Calculated properties

Nb₁₀ZnAl₄(310) surface (I4/m) / DFT-r2SCAN / work function 4.6 eV
ScTi5N3 (C2/m), (100) surface / DFT-PBEsol / work function 3.2 eV
Ti2Ni, (101) film, about 14 Å thick ({310} on the underlying cubic axes) / DFT (LDA) / work function 2.8 eV
Sc₃MgRh₂(101) surface (P4/mmm), terminated by half a plane of ScMg, with Sc beneath / DFT-r2SCAN / work function 3.4 eV